DFT results

At the rVV10 level, Cd2MnCl6 (cadmium manganese chloride) (space group #162) shows a unit cell volume (Z = 1) of 219.3 Å³. At the r2SCAN meta-GGA level, Ba2Zn7Ga intermetallic (space group #115) shows a volume of the conventional unit cell of 219.8 Å³ and a number of atoms in the cell of 10. According to PET-OMAD-S (machine-learned potential), ZrTiPt2Pd4 intermetallic (space group #123) has a unit cell volume of 121.2 Å³ and a number of formula units Z of 1. At the HSE06 hybrid DFT level, Hf6MoCu intermetallic (space group #47) shows a cell volume V (Z = 1) of 161.8 Å³ and a volume per atom of 20.23 Å³. At the r2SCAN meta-GGA level, Y3SnN2 (space group P63/mmc) shows a cell volume V of 223.9 Å³, a number of atoms in the cell of 12 and a volume per atom of 18.66 Å³. At the DFT (PBEsol) level, GaAlPSb (space group R3m) shows a unit cell volume (hexagonal axes) of 291.6 Å³, a number of atoms in the cell of 12 and a volume per atom of 24.30 Å³. At the HSE06 hybrid DFT level, Ti2ZnLa2CaO9 (space group #14) shows a unit-cell volume (Z = 4) of 716.4 Å³. At the WC level, NbNi2Si2 (space group I4/mmm) shows a unit cell volume of 128.0 Å³, a number of atoms in the cell of 10 and a volume per atom of 12.80 Å³. According to HISS+SOC, Ba2Cu3O5 (barium copper oxide) (space group #65) has a cell volume of 295.5 Å³ and a number of formula units Z of 2. According to r²SCAN+U, V3P2O8 (space group #53) has a unit cell volume of 268.8 Å³, a number of atoms in the cell of 26 and a volume per atom of 10.34 Å³. At the DFT (PBEsol) level, Cu3As (copper arsenide) (space group #223) shows a cell volume V (8 atoms) of 102.2 Å³. According to DFT-LDA, In2Cs2Br3F3 (space group #160) has a unit cell volume (hexagonal axes) of 776.9 Å³ and a number of atoms in the cell of 30. According to DFT (PBEsol), dhcp Pd has a conventional cell volume (4 atoms) of 58.56 Å³. At the rigid-ion Morse (force field) level, Ba2SrZr3O9 (barium strontium zirconium oxide) (space group #123) shows a volume of the unit cell (Z = 1) of 219.7 Å³ and a volume per atom of 14.64 Å³. At the PET-OMat-S+D3(BJ) (machine-learned potential) level, ZrSnS4 (zirconium tin sulfide) (space group #156) shows a cell volume of 268.6 Å³, a number of formula units Z of 2 and a volume per atom of 22.38 Å³. According to DFT-LDA, ordered In0.5Ga0.5Te (space group #160) has a cell volume (hexagonal axes) of 759.4 Å³, a number of atoms in the cell of 24 and a volume per atom of 31.64 Å³.